[r²SCAN + SOC] BaMg2Al2N4 (space group Cm, No. 8), n-type conduction: maximum S²σ/τ at 300 K = 7.1 ×10¹⁰ W/(m K² s), maximum S²σ/τ at 600 K = 22 ×10¹⁰ W/(m K² s), maximum S²σ/τ at 900 K = 38 ×10¹⁰ W/(m K² s)
[r²SCAN + SOC] SnGe4O9 (space group C2, No. 5), hole transport: maximum S²σ/τ at 300 K = 16 ×10¹⁰ W/(m K² s), maximum S²σ/τ at 600 K = 22 ×10¹⁰ W/(m K² s), maximum S²σ/τ at 900 K = 22 ×10¹⁰ W/(m K² s)
[r2SCAN] CuGa5 (space group Cmmm, No. 65): n(Cu 3d) per atom summed over filled states = 9.7, centre of gravity of the occupied Cu 3d states with respect to the Fermi energy = -4.11 eV, n(Ga 4s) per atom summed over filled states = 1.2, centre of gravity of the occupied Ga 4s states with respect to the Fermi energy = -5.90 eV, n(Ga 4p) per atom summed over filled states = 1.9, centre of gravity of the occupied Ga 4p states with respect to the Fermi energy = -4.12 eV
[r2SCAN] Sc2MgAu6 (space group C2/m): maximum ρλ over the transport axes = 20.7 ×10⁻¹⁶ Ω m²
[r2SCAN] Sc5Bi3S (space group P63/mcm): bulk elastic modulus = 75 GPa
[r²SCAN with HSE06 band edges] trirutile MgTa2O6, Ta antisite on the Mg site, at the chemical potential limit most favorable to the defect (remark: further charges may be stable): energy of defect formation with the Fermi level at the gap centre = -4.19 eV
[r²SCAN+U] CoPO4 (space group Pna21, No. 33): valence-band separation E_v1 − E_v2 within the VBM spin channel = 0.00 eV
[r2SCAN] Tl2NiPd3Se6 (space group P-3m1, No. 164): m*_DOS (electrons) = 1.1 mₑ, effective density of states in the conduction band at 300 K = 3e+19 cm^-3, energy distance from the lowest conduction band to the next = 0.28 eV, m_h* = 0.29 mₑ, density-of-states mass m_d* for holes = 1.5 mₑ, effective density of states in the valence band at 300 K = 4.5e+19 cm^-3
[HSE06] KS6Br (space group P-1, No. 2): calculated E_g = 3.2 eV
[optB88-vdW] Co2PtSiO4 (space group Fmm2, No. 42) (remark: doubtful: the gap is so narrow that the bands may be crossed or inverted): calculated E_g = 0.0 eV
[r²SCAN+rVV10 shifted to the HSE06 gap] BaPrAlSe4 (space group P21/m, No. 11): 589 nm refractive index along an indicatrix axis inclined at 48° to a = 2.57, refractive index along the b axis at 589 nm = 2.57, n(589 nm) at 30° from c = 2.63
[TM] CuPtAgAl (space group F-43m): density of states within about 0.2 eV of the Fermi energy = 0.310 states/eV per atom, average band velocity magnitude at E_F = 10.83 10⁵ m/s